Calculated properties

BiS₂ in C2/m by r2SCAN+rVV10 => volume of the conventional unit cell (24 atoms) 576.7 Å³, volume per atom 24.03 Å³
Sc₄CoRu₃C₈ in I4̄2m by vdW-DF3-opt1 => volume of the conventional unit cell 355.9 Å³, number of atoms in the cell 32